With BEEF-vdW, we obtain for Pt5In (#65) a unit-cell volume (12 atoms) of 199.4 Å³. Calculations on MgAg3Ga3 (#148) with r²SCAN yield a unit-cell volume (hexagonal axes, Z = 6) of 799.7 Å³. Calculations on SrAg2In2 (I4/mmm) with r²SCAN yield a unit-cell volume of 254.3 Å³ and a number of formula units Z of 2. With PBE+D3(BJ), we obtain for SnGeSb4Se8 (#8) a unit-cell volume of 726.2 Å³, a number of formula units Z of 2 and a volume per atom of 25.93 Å³. With r²SCAN, we obtain for Tm3Bi13O24 (#1) a unit-cell volume (Z = 1) of 684.0 Å³. Calculations on NaSn2BS6 (I-42d) with r²SCAN yield a unit-cell volume of 971.6 Å³, a number of atoms in the cell of 40 and a volume per atom of 24.29 Å³. Calculations on V12Cu3Ni (I4/mmm) with GGA-PBEsol yield a unit-cell volume of 398.8 Å³ and a number of formula units Z of 2. With r2SCAN+U, we obtain for MgNiCrO(PO4)2 (Pnma) a unit-cell volume (Z = 4) of 628.3 Å³ and a volume per atom of 11.22 Å³. Calculations on RbBaAlF6 (P63mc) with r²SCAN yield a unit-cell volume of 264.6 Å³ and a number of formula units Z of 2. Calculations on LaIr2O6 (#162) with r²SCAN yield a unit-cell volume (Z = 1) of 123.4 Å³. With PET-OMat-S+D3(BJ) (machine-learned potential), we obtain for zinc blende gallium(III) nitride (#216) a unit-cell volume (Z = 4) of 92.12 Å³. With GGA-PBE, we obtain for La2S3 (Pnma) a unit-cell volume of 504.4 Å³, a number of atoms in the cell of 20 and a volume per atom of 25.22 Å³. With r²SCAN, we obtain for cesium magnesium hexacyanoferrate(II) (#225) a unit-cell volume (64 atoms) of 1119 Å³. Calculations on NiMn5S8 (#216) with r²SCAN yield a unit-cell volume of 995.7 Å³, a number of atoms in the cell of 56 and a volume per atom of 17.78 Å³. Calculations on In3As2Sb (I-4m2) with SevenNet-0 (machine-learned potential) yield a unit-cell volume (Z = 2) of 382.0 Å³. Calculations on Pr3Ga3Ge2O10S3 (P-62c) with LAK yield a unit-cell volume (42 atoms) of 673.7 Å³.